Q: What does DFT (r2SCAN) give for the (10-14) surface plane of rhombohedral CdGa4As4Se (R3m) (top layer a half-occupied layer of Ga, then Se and, on the other side, top layer a half-occupied layer of Ga, then GaAs)?
A: The mean surface energy is 0.82 J/m² and the mean tensile surface stress averaged over directions is 0.9 N/m.